CuAl2AsSe2 (I-4m2)
functional: derived from HSE06, and from the study of doping limits (r2SCAN, against HSE06's band edges)
energy difference between the n-type and p-type doping limits: 0.94 eV